CdSiBi₂ in I4̄2d
functional: LDA
calculated band gap: 0.0 eV

Ca4AuBi in P21/m
functional: r2SCAN
permittivity at 633 nm (ε1): -0.68
permittivity at 633 nm (ε2): 11